Formula  Space group  Case  Method  Remark  Surface energy [J/m2]
NaTh2Si6N11(110) surface  No. 100  -  r2SCAN  may be polar  1.96
In4Sb3Se(001) surface  No. 139  -  r2SCAN+rVV10  -  0.46
CaFeO(AsO4)  No. 19  (011) slab  r2SCAN+U  perhaps lowered by a distortion  0.87
CaGa(HAsO4)(AsO4)·2H2O(10-1) surface  No. 4  -  r2SCAN+rVV10  -  0.80
Mo2Ga2C  P63/mmc  (10-10) surface, ending in Ga (out of MoGa) over Mo (out of MoGa) and C  r2SCAN  -  1.59
LaCuAl6(102) surface  No. 123  -  r2SCAN  -  0.98
MgCd3Sb2As6  P1  (010) surface  r2SCAN+rVV10  -  0.73
Zr5O2(22-1) surface  No. 15  -  r2SCAN  -  1.80
Yb3Pd2Ga9(001) surface  No. 71  top layer Yb, then 2 Ga  r2SCAN  -  1.13
KNa2Sb  Fm-3m  (100) surface  r2SCAN+rVV10  -  0.52
Tl2CdGeTe4(321) surface  No. 121  -  r2SCAN+rVV10  -  0.38
TlAgO2  R-3m  (01-12) surface  r2SCAN+rVV10  -  0.69
BeGaB3O7  C2/m  (010) surface  r2SCAN  -  1.15
FeCo2(001) surface  No. 123  -  r2SCAN  -  2.76
SnBi4Po7(0001) surface  No. 164  -  r2SCAN+rVV10  -  0.20
Cu2InAlS4(100) surface  No. 121  film thickness 13.5 Å  vdW-DF3-opt1  doubtful: it includes the strain energy of another functional's geometry  0.95